We ran r2SCAN on Zr<sub>5</sub>Au<sub>3</sub>B (P6<sub>3</sub>/mcm, No. 193) and found that its electronic density of states at the Fermi level N(E<sub>F</sub>) is 0.81 per eV per atom. When Ag2HgSnSe4 (Pmn21) is calculated with r2SCAN+rVV10, the bulk modulus B<sub>0</sub> is 45 GPa. When orthorhombic lanthanum scandium oxide is calculated with r2SCAN, the shear modulus G is 86.3 GPa, the Young's modulus (Y) is 221 GPa, the lateral contraction ratio ν is 0.28, the ρ is 5.78 g cm⁻³, the bulk modulus (K) is 167 GPa and the Ranganathan–Ostoja-Starzewski anisotropy index is 0.05. Experimentally, it has a density of 5.786 g/cm³ (perovskite, from unit-cell volume). When lead(II) titanate (PbTiO<sub>3</sub>) (P2<sub>1</sub>/m, No. 11) (-3% (100) biaxial strain) is calculated with r2SCAN, the lowest ω<sub>opt</sub>(Γ) (< 0 if imaginary) is 50.46 cm-1, the orientationally averaged electronic relative permittivity ε<sub>r</sub>,∞ is 5.213 and the long-wavelength index of refraction (isotropic average) is 2.283. Experimentally, unstrained PbTiO3 (P4mm) has an electronic permittivity of 6.25 and a refractive index of 2.668 (ceramic, at 633 nm). We ran PET-OMAD-S (machine-learned potential) on cristobalite-like boron orthophosphate and found that its G<sub>VRH</sub> is 59.39 GPa, its Hill Young's modulus E<sub>H</sub> is 131.2 GPa, its elastic stiffness coefficient c<sub>11</sub> is 143.3 GPa, its elastic stiffness coefficient c<sub>12</sub> is -38.38 GPa, its elastic stiffness coefficient c<sub>13</sub> is 41.98 GPa and its elastic stiffness coefficient c<sub>33</sub> is 153.7 GPa. We ran HSE06+D3 on AgAlPo<sub>2</sub> (I-42d, No. 122) and found that its enthalpy of formation is -0.12 eV/atom. We ran r2SCAN+rVV10 on Ag<sub>2</sub>In<sub>2</sub>Te<sub>3</sub>Se (C2, No. 5) and found that its ionisation energy of a hydrogen-like donor is 5.9 meV, its orbit radius of a donor electron in the hydrogenic model is 100.7 Å and its static dielectric constant for point-charge screening is 12.1. We ran r2SCAN shifted to the HSE06 gap on TiSnF6 (Fm-3m) and found that its lowest photon energy with direct absorption coefficient α<sub>dir</sub> ≥ 10 μm⁻¹ is 5.73 eV, its linear absorption coefficient (direct transitions, 589 nm) is 0.00 per μm and its photovoltaic efficiency limit of a 0.5 μm film from direct optical transitions is 0.0 %. When Na<sub>4</sub>TbY<sub>3</sub>S<sub>8</sub> (R-3m, No. 166) is calculated with r2SCAN, the effective mass of holes in the a–b plane is 0.91 mₑ and the hole effective mass along c is 2.1 mₑ. When YMg<sub>2</sub>GaGe<sub>2</sub> (Pmc2<sub>1</sub>, No. 26) is calculated with r2SCAN, the mean Bader charge on yttrium atoms is 1.57 e, the mean Bader charge on magnesium atoms is 1.51 e, the mean Bader charge on gallium atoms is -0.40 e and the mean Bader charge on germanium atoms is -2.09 e. When Ba<sub>2</sub>MgAlSi<sub>2</sub> (Ibam, No. 72) is calculated with r2SCAN, the average atomic basin volume of barium from Bader analysis is 31.8 Å³, the average atomic basin volume of magnesium from Bader analysis is 7.1 Å³, the average atomic basin volume of aluminum from Bader analysis is 11.2 Å³ and the average atomic basin volume of silicon from Bader analysis is 40.2 Å³. We ran r2SCAN on Si31O60(PO4) (C2) and found that its ρ is 2.31 g cm⁻³ and its cohesive energy is 6.39 eV/atom. We ran r2SCAN on La<sub>2</sub>RhSn<sub>4</sub> (Amm2, No. 38) and found that its principal component of the electric field gradient at the rhodium site is -1.17 ×10²¹ V/m² and its EFG asymmetry (Rh) is 0.19. When SrAg2Pd (Cmcm) is calculated with r2SCAN, the ρ is 7.691 g cm⁻³, the mean NN distance is 2.827 Å, the unit cell dimension a is 4.549 Å, the cell length b is 10.33 Å, the unit cell dimension c is 7.529 Å and the avg. distance from Sr to its 13 NNs is 3.313 Å. When the point defect C<sub>Sb</sub> in LaZnSbO (P4/nmm, No. 129) is calculated with r2SCAN with HSE06 band edges, the (0/−) charge transition level above the VBM is 0.01 eV and the (0/−) charge transition level below the CBM is 0.57 eV. We ran r2SCAN on ScFeNiP2 (I-4m2) and found that its ρλ product along the least favorable axis is 17.6 ×10⁻¹⁶ Ω m² and its degree of spin polarization of the current is 43 %.